Computed values

BaNiH3 (P63/mmc) by DFT-r2SCAN → density 5.26 g cm⁻³, E_compound − E_competing phases 46 meV/atom, energy of cohesion 3.16 eV per atom, electronic density of states at the Fermi level N(E_F) 0.30 per eV per atom